CuNiF4 (P21/c), (010) surface, ending in 2 F over CuNi by r2SCAN+U => unoccupied surface-state position below the conduction band edge 0.32 eV, isotropic surface stress f (tensile positive) 2.1 N/m
c-Zr3N4 (I-43d), (110) surface, terminated by half a plane of Zr over ZrN by DFT (r2SCAN) => unoccupied surface-state position below the conduction band edge 0.13 eV, isotropic surface stress f (tensile positive) -2.1 N/m
SmBS3 (Pna21), (010) surface, terminated by S over S by DFT (r2SCAN) (remark: 4f levels left out) => unoccupied surface-state position below the conduction band edge 0.21 eV, isotropic surface stress f (tensile positive) 0.5 N/m
Ag(AsF6)F (Pnma), (001) surface, terminated by 2 F (out of AsF2) over F, As (out of AsF2) and F by DFT (r2SCAN) => unoccupied surface-state position below the conduction band edge 0.55 eV, isotropic surface stress f (tensile positive) 0.6 N/m
Ca4(CN2)N2 (Pnma), (001) surface, ending in Ca over N by DFT (r2SCAN) => unoccupied surface-state position below the conduction band edge 1.98 eV, isotropic surface stress f (tensile positive) 0.0 N/m
Bi13O20 (I23), (110) surface, ending in half a plane of Bi over 3 O by DFT (r2SCAN) => unoccupied surface-state position below the conduction band edge 0.10 eV, isotropic surface stress f (tensile positive) -0.3 N/m
monoclinic TbO(OH), (100) surface, terminated by H over 2 O by DFT (r2SCAN) (remark: 4f levels left out) => unoccupied surface-state position below the conduction band edge 0.26 eV, isotropic surface stress f (tensile positive) 1.6 N/m
BaHo2PdO5 (P4/mbm), (101) surface, terminated by Ho over O by DFT (r2SCAN) (remark: 4f levels left out) => unoccupied surface-state position below the conduction band edge 1.40 eV, isotropic surface stress f (tensile positive) 0.4 N/m
Co2(SeO3)F2 (Pnma), (010) surface, terminated by F over Co by r2SCAN+U => unoccupied surface-state position below the conduction band edge 0.19 eV, isotropic surface stress f (tensile positive) 1.4 N/m